Calculated properties

Crystal  Space group  System  Functional  Remark  Result
trigonal BaCa2Sb2  P-3m1  -  r2SCAN+rVV10  -  high-frequency edge of the phonon DOS 214 cm^-1; highest LO phonon frequency at Γ 206 cm^-1; phonon band center 118 cm^-1; θD (from mean phonon frequency) 226 K; largest phonon band gap 18 cm^-1; ZPE 21.9 meV atom⁻¹
tetragonal Ni4PdPt4  I4/mmm  -  r2SCAN  -  μ_Ni 0.99 μ_B; μ_Pd 0.34 μ_B; μ_Pt 0.36 μ_B
Cu2Zn  Cmcm  -  r2SCAN  -  imaginary part of the dielectric constant due to interband transitions at 0.5 eV 18; imaginary part of the dielectric constant due to interband transitions at 0.75 eV 11; imaginary part of the dielectric constant due to interband transitions at 1 eV 21; imaginary part of the dielectric constant due to interband transitions at 1.25 eV 25; imaginary part of the dielectric constant due to interband transitions at 1.5 eV 25; imaginary part of the dielectric constant due to interband transitions at 2 eV 4.9
tetragonal BeCdGe2As4  I-4  mobile holes (h⁺)  r2SCAN + SOC  The undoped crystal's own electrons and holes change the coefficient by 10 μV/K or more up to 10¹⁸ per cm³ at 600 K and up to 10¹⁹ at 900 K, and the second set's often at heavier doping and lower temperature too. Those values hang on the gap, and on giving electrons and holes the same relaxation time. r2SCAN usually makes a gap too narrow. HSE06 gives these bands a gap of 0.91 eV  largest ratio of power factor to scattering time at 300 K with a thermopower of at least 100 μV/K in magnitude 6.5 ×10¹⁰ W/(m K² s); largest ratio of power factor to scattering time at 600 K with a thermopower of at least 100 μV/K in magnitude 30 ×10¹⁰ W/(m K² s)